DFT results

- tetragonal LiCaMoF$_6$ (P4$_2$nm, #102): r2SCAN+U net magnetic moment 3.00 μB per formula unit